DFT results

r²SCAN gives InAl<sub>2</sub>Ga<sub>3</sub>PAs<sub>5</sub> (space group No. 8) a mean bond length at the Al site for 4-fold coordination of 2.447 Å and a mean bond length at the Ga site for 4-fold coordination of 2.458 Å.